Computed values

Formula, Space group, Case, Method, Remark, Result
Y4Ga5Si2, P2/m, -, DFT (r2SCAN), -, E_f -0.71 eV per atom
Ba2AgP, R3m, -, r2SCAN+rVV10, -, formation energy relative to the convex hull 136 meV/atom; cohesive energy 3.54 eV per atom; ρ_calc 4.57 g/cm3
tetragonal Zr2Ni(110) contact on hexagonal MoSe2(0001), -, -, r2SCAN+rVV10 with HSE06 band edges, this method failed a lab check: a barrier's change between two metals on one substrate, n-type Schottky barrier 0.473 eV; p-type Schottky barrier 0.929 eV
Na6Sn2S7, C2/c, -, DFT (r2SCAN), -, bulk modulus B 25 GPa
PtPd6Au, Fm-3m, -, EAM (force field), -, shear modulus (VRH average) 49.31 GPa; Young's modulus (Voigt–Reuss–Hill average) 135.8 GPa; elastic modulus C11 222.2 GPa; elastic modulus C12 164.2 GPa; elastic modulus C44 70.34 GPa; ν_VRH 0.377
cubic CdS(111)A grown on rhombohedral Bi2Se3(0001), -, -, r2SCAN+rVV10, -, work of separation 0.38 J/m2; minimum atom–atom distance between film and substrate 2.98 Å; interfacial dipole shift 0.40 eV
Au3In, Pmmn, -, MACE-MPA-0 (machine-learned potential), -, minimum optical phonon frequency ω_min at the Γ point (imaginary modes negative) 32.94 cm⁻¹
trigonal ZrSe2(0001) grown on monoclinic LaVO4(001), -, -, r2SCAN+rVV10 with HSE06 band edges, -, valence band lineup (ZrSe2 measured from LaVO4) 2.52 eV; conduction band lineup (ZrSe2 measured from LaVO4) -1.75 eV
beta-gallia, -, C_O-V_O associate, hybrid DFT (HSE06), -, metastable acceptor level (0/-1) above Ev 3.88 eV; metastable acceptor level (0/-1) below Ec 0.30 eV; metastable double acceptor level (-1/-2) above Ev 3.58 eV; metastable double acceptor level (-1/-2) below Ec 0.60 eV
cubic Fe(111) grown on hexagonal MoTe2(0001), -, -, r2SCAN+rVV10, -, minimum atom–atom distance between film and substrate 2.47 Å; interfacial dipole shift -0.42 eV
La2PtAg3, Pmm2, -, DFT (r2SCAN), -, E_f -0.53 eV per atom
ZrCoAl, Pnma, -, DFT (r2SCAN), -, imaginary part of the dielectric constant due to interband transitions at 3 eV 16; imaginary part of the dielectric constant due to interband transitions at 5 eV 7.5
Rb2CeInBr6, P21/c, -, r2SCAN+U, -, V/N 39.6 Å³ per atom
"amorphous hafnium-silicon-oxygen (16.7 at.% Hf, 16.7 at.% Si and 66.7 at.% O)", -, Cu_i, hybrid DFT (HSE06), this method failed its lab check; a learned potential made the glass; the carrier often lies away from the defect, standard deviation over sites of the +3/+2 transition level above the valence band edge 0.12 eV
Ac2Ta2O7Cl2, C2/m, -, DFT (r2SCAN), -, V/N 15.9 Å³ per atom
MoCoB4, Pmma, -, DFT (r2SCAN), -, V/N 8.6 Å³ per atom
LaNiIrGa2, I-4m2, -, DFT (r2SCAN), -, total DOS at the Fermi energy calculated with SOC 0.64 per eV per atom
Ra2TeF2, I4/mmm, -, DFT (r2SCAN), -, V/N 29.3 Å³ per atom
Ba3Th2PuN6, C2/m, -, DFT (r2SCAN), -, m(Pu) 3.73 Bohr magnetons
Nb6Mn6Si4BAs, P-62m, -, DFT (r2SCAN), -, max. atomic moment 2.81 Bohr magnetons; net magnetization 0.00 T; magnitude of the spin polarisation of the Fermi-level density of states 0.00 %; FM stabilisation energy against the most favourable competing order -63 meV per magnetic atom
Y4Ru3Ni, -, "(100) film, about 7 Å thick ({110} on the underlying cubic axes), with Co for the outermost Ni", DFT (r2SCAN), -, spin polarization around the Fermi energy -14.28 %; maximum local spin moment 1.686 Bohr magnetons
samarium iron borate(10-11) slab, R32, "top layer O, then O and B, from the bulk band edges", hybrid DFT (HSE06), 4f levels left out, surface electron affinity χ 4.13 eV
ScMgRh4, F-43m, -, DFT (r2SCAN), -, plasma frequency ωp 4.68 eV; rms Fermi velocity ⟨v_F²⟩^(1/2) 4.74 ×10⁵ m/s; electrical resistivity times electron MFP 11.2 ×10⁻¹⁶ Ω m²
SrCaTi4O10, P1, -3% (100) biaxial strain, DFT-PBEsol, doubtful, hole conductivity effective mass (directional harmonic mean) 1.169 mₑ
LaAgSb2, P4/nmm, "B_i^{0}, 32-atom supercell, referenced to the pure elements", PET-MAD-S 1.6 (machine-learned potential), -, defect formation enthalpy ΔHf 2.76 eV
Na5ReN4, Pmmn, -, DFT (r2SCAN), -, nearest-neighbour Re–N distance 1.83 Å; nearest-neighbour Na–N distance 2.38 Å
HgGa4As4S, R3m, electrons in the conduction band, HSE06 + spin-orbit coupling, -, peak τ-scaled power factor σS²/τ at 900 K under the constraint abs(S) ≥ 100 μV K⁻¹ 5.0 ×10¹⁰ W/(m K² s)
ZrTaSi, I4/mmm, +4.5% shear strain between [001] and [100], DFT (r2SCAN), -, average nearest-neighbor distance ⟨dNN⟩ 2.728 Å; shortest Si–X distance (X in the first shell) 2.696 Å; maximum first-shell bond length around silicon 2.816 Å
thortveitite-type indium digermanate(010) slab, C2/m, "top layer In, then 2 O, from the bulk band edges", DFT (r2SCAN), -, surface electron affinity χ 4.83 eV
yttrium oxytelluride, I4/mmm, "(110) in-plane biaxial strain of +1.6%, no out-of-plane cell relaxation", DFT-PBEsol, -, average nearest-neighbor distance ⟨dNN⟩ 2.475 Å; shortest O–X distance (X in the first shell) 2.236 Å; maximum first-shell bond length around oxygen 2.236 Å
β-aluminium titanate, Cmcm, -2% [001] uniaxial strain, DFT (r2SCAN), -, V/N 10.0 Å³ per atom
Ba2ZnTeS5, Cmc21, -, r2SCAN+rVV10, -, hole effective mass along the a axis 0.72 mₑ; hole effective mass along c 0.81 mₑ; hole effective mass along the b axis 1.8 mₑ